Compound & Symmetry & Method & Result \\
\hline
ThPt & Pnma & r2SCAN & volume of the unit cell 196.7 Å³; number of formula units Z 4; volume per atom 24.59 Å³ \\
Cl$_4$Sr & P$\bar{1}$, triclinic & HSE06 & cell volume V 314.8 Å³; number of formula units Z 2; volume per atom 31.48 Å³ \\
Fe11Si5 & Pm-3m & r2SCAN & cell volume 169.3 Å³; number of formula units Z 1 \\
AlGaN$_2$ & P$\bar{4}$m2, tetragonal & PET-MAD-S 1.6 (machine-learned potential) & conventional cell volume 87.24 Å³; number of formula units Z 2 \\
ordered SnSe$_{1.5}$S$_{0.5}$ & C2, monoclinic & r2SCAN & unit-cell volume (12 atoms) 380.1 Å³; volume per atom 31.67 Å³ \\
SrGdBi & I4/mmm & LDA & unit cell volume (12 atoms) 385.2 Å³ \\
Hf$_3$Si$_3$W$_2$ & P6$_3$/mcm, hexagonal & PBE & volume of the unit cell 266.5 Å³; number of formula units Z 2 \\
Cl$_4$PbSr & P4/mmm, tetragonal & AM05 & unit cell volume (Z = 1) 168.5 Å³ \\
CsK2V2F9 & P63/mmc & PBE+U & unit cell volume (28 atoms) 499.5 Å³ \\
Ba3LaN2Br & R3m & r²SCAN+rVV10 & unit cell volume (hexagonal axes, 21 atoms) 618.2 Å³ \\
Ru$_3$Si$_2$Zn & P4/mmm, tetragonal & r2SCAN & unit cell volume (6 atoms) 76.14 Å³; volume per atom 12.69 Å³ \\
Ba$_3$P$_4$S$_{16}$Tb$_2$ & Pbcn, orthorhombic & B3LYP & unit-cell volume 2729 Å³; number of atoms in the cell 100 \\